DFT results

hexagonal Ti₃Nb₃GeSi₂ in P-62m, No. 189 by DFT-r2SCAN -> cell volume (Z = 1) 144.5 Å³